compound & space group & case & functional & result \\
\hline
SiGe$_{3}$ & P3m1 & biaxially strained by +3% in the (0001) plane & GFN1-xTB (tight binding) & E$_{strained}$ − E$_{unstrained}$ 18.59 meV per atom; mean in-plane normal stress in the tension-positive convention 3.922 GPa \\
ZnAg$_{4}$Sr & P-6m2 & biaxially strained by +1% in the (0001) plane & optB88-vdW & E$_{strained}$ − E$_{unstrained}$ 1.112 meV per atom; mean in-plane normal stress in the tension-positive convention 0.870 GPa \\
Al$_{5}$CuRh$_{4}$ & P4/mmm & biaxially strained by +2.4% in the (001) plane & r2SCAN & E$_{strained}$ − E$_{unstrained}$ 15.43 meV per atom; mean in-plane normal stress in the tension-positive convention 7.476 GPa \\
AlGaCdSSe$_{3}$ & P1 & biaxially strained by -2% in the (001) plane & SevenNet-0 (machine-learned potential) & E$_{strained}$ − E$_{unstrained}$ 2.581 meV per atom; mean in-plane normal stress in the tension-positive convention -0.816 GPa \\
HgZn$_{7}$Se$_{7}$Te & P3m1 & -1% uniaxial strain parallel to [0001] & r2SCAN & E$_{strained}$ − E$_{unstrained}$ 0.840 meV per atom; stress along the uniaxial loading direction (positive for tension) -1.025 GPa \\
HgCd$_{2}$Mg$_{2}$Te$_{5}$ & R3m & biaxially strained by -1.2% in the (0001) plane & PBEsol & E$_{strained}$ − E$_{unstrained}$ 2.135 meV per atom; mean in-plane normal stress in the tension-positive convention -0.848 GPa \\
GaMg$_{2}$AgO$_{4}$ & I-42m & [001]–[100] shear strain: +1.12% & PBEsol & E$_{strained}$ − E$_{unstrained}$ 0.246 meV per atom; τ 0.559 GPa \\
Zn$_{2}$HgBeS$_{4}$ & R3m & +1.5% uniaxial strain parallel to [1-100] & r2SCAN & E$_{strained}$ − E$_{unstrained}$ 1.059 meV per atom; stress along the uniaxial loading direction (positive for tension) 1.148 GPa \\
A15 AuTa$_{3}$ & Pm-3n & biaxially strained by -2% in the (111) plane & PET-OMat-S (machine-learned potential) & E$_{strained}$ − E$_{unstrained}$ 5.962 meV per atom; mean in-plane normal stress in the tension-positive convention -2.909 GPa \\
Al$_{5}$ScN$_{6}$ & P-4m2 & biaxially strained by +1.6% in the (110) plane, cell otherwise fixed & r2SCAN & E$_{strained}$ − E$_{unstrained}$ 7.159 meV per atom; mean in-plane normal stress in the tension-positive convention 6.587 GPa \\
BiTeF & P3m1 & -0.8% uniaxial strain along [11-20] & r2SCAN+D3(BJ)-ATM+SOC & E$_{strained}$ − E$_{unstrained}$ 0.313 meV per atom; stress along the uniaxial loading direction (positive for tension) -0.498 GPa \\
orthorhombic FeB$_{4}$ & - & biaxially strained by +3% in the (001) plane, cell otherwise fixed & PET-OMat-S (machine-learned potential) & E$_{strained}$ − E$_{unstrained}$ 26.23 meV per atom; mean in-plane normal stress in the tension-positive convention 18.04 GPa \\
Sn$_{4}$V & I-42m & +1% uniaxial strain parallel to [100] & PET-OMat-S (machine-learned potential) & E$_{strained}$ − E$_{unstrained}$ -0.039 meV per atom; stress along the uniaxial loading direction (positive for tension) 0.339 GPa \\
zinc-blende AlN & - & under uniaxial strain of +4.5% in the [001] direction, other dimensions fixed & PBEsol & E$_{strained}$ − E$_{unstrained}$ 18.63 meV per atom; stress along the uniaxial loading direction (positive for tension) 12.69 GPa \\
BN & F-43m & +2.4% uniaxial strain parallel to [001] & r2SCAN & E$_{strained}$ − E$_{unstrained}$ 8.011 meV per atom; stress along the uniaxial loading direction (positive for tension) 18.28 GPa \\
HfS$_{3}$ & P2$_{1}$/m & under uniaxial strain of -4.5% in the [010] direction, other dimensions fixed & rev-vdW-DF2 & E$_{strained}$ − E$_{unstrained}$ 22.61 meV per atom; stress along the uniaxial loading direction (positive for tension) -8.155 GPa \\